Calculated properties

We ran DFT-PBEsol on Zr2N (P42/mnm) and found that its e-ph resistivity at 300 K (I ∥ ab) is 32.01 μΩ·cm, its 300 K lattice-scattering resistivity along c is 14.19 μΩ·cm, its λe-ph is 0.362 and its electron MFP at 300 K is 7.207 nm.